Simulation summary

ferroelectric LiNbO₃ by r²SCAN => r²SCAN adhesion energy per unit area on palladium (001) 0.66 J m⁻², interfacial energy with Pd(001) (r2SCAN) 2.27 J m⁻², wetting ratio Wad/2γ with Pd(001) (r²SCAN) 0.19